1. MgBe2N2(10-11) [P-3m1]/AlF3(10-14) [R-3c] junction: r²SCAN+rVV10 with HSE06 band edges valence band lineup (MgBe2N2 measured from AlF3) 5.69 eV, conduction band lineup (MgBe2N2 measured from AlF3) 0.369 eV
2. YBO3(100) [Cmcm]/CuAlS2(110) [I-42d] junction: r²SCAN+rVV10 with HSE06 band edges valence band lineup (YBO3 measured from CuAlS2) -3.13 eV, conduction band lineup (YBO3 measured from CuAlS2) 0.855 eV
3. BaSnF6(11-20) [R-3]/BaGeF6(11-20) [R-3m] junction: r²SCAN+rVV10 with HSE06 band edges valence band lineup (BaSnF6 measured from BaGeF6) -0.304 eV, conduction band lineup (BaSnF6 measured from BaGeF6) -1.11 eV
4. Cs2GeF6(111) [Fm-3m]/CaMg2Sb2(0001) [P-3m1] junction: r²SCAN+rVV10 with HSE06 band edges valence band lineup (Cs2GeF6 measured from CaMg2Sb2) -7.22 eV, conduction band lineup (Cs2GeF6 measured from CaMg2Sb2) 0.404 eV
5. ZnTe(110) [F-43m]/PbSe(100) [Fm-3m] junction, coincidence cell 4: r²SCAN+rVV10 with HSE06 band edges valence band lineup (ZnTe measured from PbSe) -0.168 eV, conduction band lineup (ZnTe measured from PbSe) 1.56 eV
6. P21/m PbTi3O7(001) on R-3m Bi2Te3(0001): r²SCAN+rVV10 with HSE06 band edges valence band lineup (PbTi3O7 measured from Bi2Te3) -1.63 eV, conduction band lineup (PbTi3O7 measured from Bi2Te3) 1.39 eV
7. Fm-3m PbSe(100) on Fm-3m KF(100): r²SCAN+rVV10 with HSE06 band edges valence band lineup (PbSe measured from KF) 4.68 eV, conduction band lineup (PbSe measured from KF) -3.41 eV
8. Imma Zn2SnO4(010) [spinel (110)] on Fm-3m CaSe(100): r²SCAN+rVV10 with HSE06 band edges valence band lineup (Zn2SnO4 measured from CaSe) -1.53 eV, conduction band lineup (Zn2SnO4 measured from CaSe) -1.57 eV
9. ZnSe(110) [F-43m]/HfSiO4(101) [I41/amd] junction: r²SCAN+rVV10 with HSE06 band edges valence band lineup (ZnSe measured from HfSiO4) 2.32 eV, conduction band lineup (ZnSe measured from HfSiO4) -2.63 eV
10. P63/mmc TlInS2(0001) on Ibam Ba2ZnAs2(110): r²SCAN+rVV10 with HSE06 band edges valence band lineup (TlInS2 measured from Ba2ZnAs2) -0.69 eV, conduction band lineup (TlInS2 measured from Ba2ZnAs2) -1.03 eV
11. ZrSe2(0001) [P-3m1]/Na2S(111) [Fm-3m] junction: r²SCAN+rVV10 with HSE06 band edges valence band lineup (ZrSe2 measured from Na2S) -0.404 eV, conduction band lineup (ZrSe2 measured from Na2S) -3.14 eV
12. KMgF3(100) [Pm-3m]/SrS2(112) [I4/mcm] junction, coincidence cell 3: r²SCAN+rVV10 with HSE06 band edges valence band lineup (KMgF3 measured from SrS2) -5.69 eV, conduction band lineup (KMgF3 measured from SrS2) 1.73 eV